DFT results

CdAu2I4 [I-4] by r2SCAN+rVV10 shifted to the HSE06 gap -> n(0) 2.38, high-frequency relative permittivity 5.68, real refractive index (589 nm) 2.67, birefringence Δn at long wavelengths 0.010, birefringence Δn at 589 nm 0.029, energy at which direct absorption first reaches 1 per micrometre 1.97 eV
Gd2RbCsTe4 [P-6m2, #187] by r2SCAN+rVV10 shifted to the HSE06 gap -> n(0) 2.49, high-frequency relative permittivity 6.20, real refractive index (589 nm) 2.84, birefringence Δn at long wavelengths 0.134, birefringence Δn at 589 nm 0.308, energy at which direct absorption first reaches 1 per micrometre 2.32 eV